Computed values

- Ba3Ag4Sn2 (C2/m, No. 12): GGA-PBEsol shortest distance between two atoms 2.723 Å